DFT results

Compound, Symmetry, System, Method, Result, experiment
ZrSi2C3, Imm2, "+3% uniaxial strain along [010], other dimensions held", sX-LDA, calculated min. direct gap 0.799 eV, -
Hg2CdTe3(110) slab, F222, 6.0 Å film, HSE06 hybrid DFT, calculated min. direct gap 1.828 eV, -
NaK2SbO4(100) slab, I-4, 6.1 Å film, HISS+SOC, calculated min. direct gap 5.388 eV, -
InAlBP3, Cm, +2.4% uniaxial strain along [010], PBEsol+D3, calculated min. direct gap 0.642 eV, -
SnMgP2O8, C2/m, +1% biaxial strain in the (010) plane, MS-B86bl, calculated min. direct gap 3.571 eV, -
Al2MgGeN4, I-42m, "+3% biaxial strain in the (100) plane, other dimensions held", HSE06 hybrid DFT, calculated min. direct gap 4.125 eV, -
2H-tin(IV) sulfide, P-3m1, +2.25% shear strain between [1-100] and [0001], HSE06+D3(BJ), calculated min. direct gap 2.845 eV; strain energy per atom 0.444 meV per atom; shear stress 0.293 GPa, "unstrained SnS2 (CdI2 type (C6), P-3m1): smallest direct gap = 2.88 eV (direct transition, optical absorption)"
orthorhombic zinc silicon nitride, -, +3% shear strain between [001] and [100], HSEsol, calculated min. direct gap 5.089 eV, -